Computed values

r2SCAN+rVV10 predicts that Al₂Ge (space group P3̄m1) has a mean density of states in a window of roughly ±0.2 eV centred on EF of 0.328 states/eV per atom and a Fermi velocity averaged over the Fermi surface of 11.13 10⁵ m/s.

HSE06+D3(BJ) predicts that In3Te4 (space group R-3m) (+3% uniaxial strain along [0001], other dimensions held) has a mean density of states in a window of roughly ±0.2 eV centred on EF of 0.181 states/eV per atom, an energy relative to the unstrained structure of 4.033 meV per atom and a uniaxial normal stress (compression negative) of 1.359 GPa.

DFT-r2SCAN predicts that Au₂V (space group P6/mmm) (keeping the NbAu₂ lattice) has a mean density of states in a window of roughly ±0.2 eV centred on EF of 1.345 states/eV per atom, a Fermi velocity averaged over the Fermi surface of 2.662 10⁵ m/s, a DOS spin polarization near EF of 57.89 % and a largest local spin magnetic moment μ_spin of 2.489 μB.

vdW-DF-cx predicts that FeMnO₂ (space group P4/mmm) has a mean density of states in a window of roughly ±0.2 eV centred on EF of 0.643 states/eV per atom, a Fermi velocity averaged over the Fermi surface of 3.711 10⁵ m/s, a DOS spin polarization near EF of -32.31 % and a largest local spin magnetic moment μ_spin of 3.268 μB.

mBEEF gives Pt5In (space group P-62m) a mean density of states in a window of roughly ±0.2 eV centred on EF of 1.069 states/eV per atom.

DFT-HSE06 gives CoNi (space group C2/m) a mean density of states in a window of roughly ±0.2 eV centred on EF of 0.421 states/eV per atom, a DOS spin polarization near EF of -48.94 % and a largest local spin magnetic moment μ_spin of 2.173 μB. In experiments on CoNi (Fm-3m), the ordered moment is 1.8 μB (for Co, neutron diffraction).

r2SCAN+rVV10 gives NNi₂Sn₂Sr₂(010) (space group C2/m) (film thickness 6.2 Å) a mean density of states in a window of roughly ±0.2 eV centred on EF of 0.521 states/eV per atom.

HISS predicts that In2Au3As5 (space group R3m) has a mean density of states in a window of roughly ±0.2 eV centred on EF of 0.423 states/eV per atom.

DFT-r2SCAN gives Co3Rh5 (space group P4/mmm) (on the lattice of Co3Pd5) a mean density of states in a window of roughly ±0.2 eV centred on EF of 0.978 states/eV per atom, a DOS spin polarization near EF of -44.38 % and a largest local spin magnetic moment μ_spin of 2.267 μB.

DFT-r2SCAN gives As₄La₂MnRu₃ (space group P4̄m2) a mean density of states in a window of roughly ±0.2 eV centred on EF of 0.629 states/eV per atom, a DOS spin polarization near EF of 1.72 % and a largest local spin magnetic moment μ_spin of 3.836 μB.

rev-vdW-DF2 predicts that SSe₅Sn₂Ta (space group P3m1) (biaxially strained by -1.5% in the (0001) plane) has a mean density of states in a window of roughly ±0.2 eV centred on EF of 0.270 states/eV per atom, an energy relative to the unstrained structure of 4.800 meV per atom and a direction-averaged in-plane stress σip (positive for tension) of -2.171 GPa.

DFT-HSE06 predicts that STi (space group P6₃/mmc) ((101̄0) biaxial strain, ε∥ = -2.4%, ε⊥ = 0) (remark: doubtful: the average over energy may be far from the value at the Fermi level itself, and can even change the other way) has a mean density of states in a window of roughly ±0.2 eV centred on EF of 0.324 states/eV per atom.

DFT-r2SCAN predicts that Hf₅Ni (space group P4/mmm) (keeping the Hf₅Pd lattice) has a mean density of states in a window of roughly ±0.2 eV centred on EF of 1.011 states/eV per atom.

DFT-PBEsol gives C₂Ga₂MoTa₃ (space group P3m1) a mean density of states in a window of roughly ±0.2 eV centred on EF of 0.428 states/eV per atom, a shear modulus (VRH average) of 116.7 GPa, a Young's modulus (Voigt–Reuss–Hill average) of 294.5 GPa, an elastic stiffness constant C11 of 337.9 GPa, an elastic stiffness constant C12 of 107.3 GPa and an elastic stiffness constant C13 of 163.7 GPa.

r2SCAN+SOC predicts that Ir₃V (space group P6₃/mmc) (remark: doubtful) has a mean density of states in a window of roughly ±0.2 eV centred on EF of 0.365 states/eV per atom.

PBEsol+SOC gives Ga₅IrZr (space group P4/mmm) (biaxially strained by +2% in the (001) plane) a mean density of states in a window of roughly ±0.2 eV centred on EF of 0.426 states/eV per atom.

rev-vdW-DF2 predicts that Ge₄LuNb (space group Amm2) (keeping the LuHfGe₄ lattice) has a mean density of states in a window of roughly ±0.2 eV centred on EF of 0.315 states/eV per atom.

vdW-DF-cx gives AuTaZn₂ (space group Fm3̄m) a mean density of states in a window of roughly ±0.2 eV centred on EF of 0.650 states/eV per atom and a Fermi velocity averaged over the Fermi surface of 3.275 10⁵ m/s.

OFR2 predicts that Al₃Ti₄ (space group P6/mmm) (uniaxially strained by +2% along [112̄0], zero transverse strain) has a mean density of states in a window of roughly ±0.2 eV centred on EF of 0.576 states/eV per atom.

DFT-r2SCAN gives Cu₂PdSc₂(100) (space group P4/mbm) (film thickness 13.7 Å) a mean density of states in a window of roughly ±0.2 eV centred on EF of 0.709 states/eV per atom.

r2SCAN+D3(BJ) predicts that a nanosheet of AgSb₂Te₄ (space group R3̄m) (thickness of 2 layers) has a mean density of states in a window of roughly ±0.2 eV centred on EF of 0.426 states/eV per atom.

DFT-PBEsol predicts that AuCuIn₄ (space group P4/mmm) has a mean density of states in a window of roughly ±0.2 eV centred on EF of 0.337 states/eV per atom, a shear modulus (VRH average) of 27.72 GPa, a Young's modulus (Voigt–Reuss–Hill average) of 73.44 GPa, an elastic stiffness constant C11 of 105.4 GPa, an elastic stiffness constant C12 of 54.43 GPa and an elastic stiffness constant C13 of 52.13 GPa.

DFT (LDA) predicts that S₂Te₄Zr₃ (space group P3m1) has a mean density of states in a window of roughly ±0.2 eV centred on EF of 0.266 states/eV per atom.

HISS+SOC predicts that Al₈Ir₂V(001) (space group Immm) (film thickness 11.1 Å) has a mean density of states in a window of roughly ±0.2 eV centred on EF of 0.262 states/eV per atom.

mBEEF predicts that InPt₂Te₃ (space group P3̄m1) has a mean density of states in a window of roughly ±0.2 eV centred on EF of 0.395 states/eV per atom.

DFT-r2SCAN predicts that Mn₂VZn(110) (space group P4/mmm) (film thickness 4.1 Å) (remark: doubtful) has a mean density of states in a window of roughly ±0.2 eV centred on EF of 0.679 states/eV per atom, a DOS spin polarization near EF of 4.78 % and a largest local spin magnetic moment μ_spin of 3.810 μB.

DFT-HSE06 gives Ag₃Pd₅(110) (space group Fmmm) (film thickness 6.8 Å) (remark: doubtful) a mean density of states in a window of roughly ±0.2 eV centred on EF of 0.373 states/eV per atom.

DFT-HSE06 gives GeIn₄S₃ (space group I4/mmm) (P = 0.5 GPa) a mean density of states in a window of roughly ±0.2 eV centred on EF of 0.223 states/eV per atom.

DFT-r2SCAN predicts that B2 MnPd (biaxially strained by -1% in the (111) plane) (remark: not the ground state) has a mean density of states in a window of roughly ±0.2 eV centred on EF of 0.505 states/eV per atom, a DOS spin polarization near EF of -46.21 %, a largest local spin magnetic moment μ_spin of 4.132 μB, an energy relative to the unstrained structure of 2.499 meV per atom and a direction-averaged in-plane stress σip (positive for tension) of -2.782 GPa. When unstrained MnPd (CuAuI type, P4/mmm) is measured, the ordered moment is 4.4 μB (for Mn, 298 K, neutron diffraction).

DFT-PBEsol predicts that the (100) surface of Au2PdSn (space group I-4m2) (4.1 Å film) (remark: doubtful) has a mean density of states in a window of roughly ±0.2 eV centred on EF of 0.391 states/eV per atom.

DFT-r2SCAN predicts that Co₂MgPb (space group P4/mmm) has a mean density of states in a window of roughly ±0.2 eV centred on EF of 0.522 states/eV per atom, a Fermi velocity averaged over the Fermi surface of 2.454 10⁵ m/s, a shear modulus (VRH average) of 64.30 GPa, a Young's modulus (Voigt–Reuss–Hill average) of 165.4 GPa, an elastic stiffness constant C11 of 211.3 GPa and an elastic stiffness constant C12 of 66.16 GPa.

v2-sregTM gives GaRe₂Ta (space group P4/mmm) (keeping the TaMn₂Ga lattice) a mean density of states in a window of roughly ±0.2 eV centred on EF of 0.734 states/eV per atom and a Fermi velocity averaged over the Fermi surface of 4.654 10⁵ m/s.